First-principles data

Within LDA, Ta [Im-3m] (+1% uniaxial strain along [001]) is found to have a ħω_p,c of 8.876 eV, a ρ × λ (directional average) of 4.188 10⁻¹⁶ Ω m², an in-plane ρλ product of 4.147 10⁻¹⁶ Ω m² and a product of resistivity and electron mean free path along the c direction of 4.271 10⁻¹⁶ Ω m². When unstrained Ta (Im-3m) is measured, the plasma energy is 6.2 eV.